{"compound": "K₂NaAs", "space_group": "P6₃/mmc", "method": "r2SCAN+rVV10", "unit cell volume (Z = 2) [Å³]": 253.0}